Simulation summary

Q: What does r²SCAN give for Mg₁₂In₃Bi in P4/mmm?
A: The interband ε2 (0.5 eV) is 76, the interband ε2 (0.75 eV) is 36, the interband ε2 (1 eV) is 46, the interband ε2 (1.25 eV) is 41, the interband ε2 (1.5 eV) is 37 and the interband ε2 (2 eV) is 21.

Task: estimate the r²SCAN result for Ca₂Ni₂Ga in Immm.
Answer: width of hyperbolic range 0.00 eV and mean interband ε2 from 800 to 2500 nm 29

Task: estimate the r²SCAN result for Sc₂Zn₆Ge₃ in P-62m.
Answer: resistivity times mean free path along worst axis 50.3 ×10⁻¹⁶ Ω m²

Task: estimate the r2SCAN+rVV10 result for Pb₃O₂Br₂ in Pnma.
Answer: mean Bader basin volume (Pb) 25.8 Å³, mean Bader basin volume (O) 13.8 Å³ and mean Bader basin volume (Br) 35.5 Å³

Q: What does HSE06 give for Sr₂MgSb₂ in Cmc2₁?
A: The calculated band gap is 1.41 eV.

Task: estimate the HISS result for Pt₂Pd₇(10-10) surface in P-62m (slab thickness = 13.1 Å).
Answer: work function 5.62 eV

Task: estimate the r2SCAN+rVV10 result for SrMg₂Sb₂ in P-3m1 (absolute temperature 300 K).
Answer: frequency below which heat is carried (50%) 62 cm-1 and frequency below which heat is carried (90%) 95 cm-1

Q: What does r²SCAN give for a slab model of the (101) surface of Nb₅Ga₃ (≈11 Å thick, Nb → W substitution at the outermost Nb sites)?
A: The work function is 4.36 eV.